Computed values

Task: estimate the GGA-PBEsol result for tetragonal Pb₄P (I4/mmm, tetragonal).
Answer: unit cell volume 271.2 Å³ and number of formula units Z 2

Task: estimate the r²SCAN+SOC result for tetragonal ZnTiZr (P4/mmm, tetragonal).
Answer: unit cell volume (6 atoms) 109.4 Å³